DFT results

DFT (PBEsol) gives a neutral selenium vacancy (3-fold site) in chromium tin selenide CrSn4Se8 (space group R-3m) (supercell size: 26 atoms) a mean outward shift of the defect site's first shell of neighbours of 0.035 Å and a largest shift of a host atom of 0.288 Å. r2SCAN meta-GGA predicts that a neutral magnesium vacancy (14-fold site) in magnesium palladium antimonide Mg3Pd4Sb (space group R-3m) (supercell size: 32 atoms) has a mean outward shift of the defect site's first shell of neighbours of -0.014 Å and a largest shift of a host atom of 0.053 Å.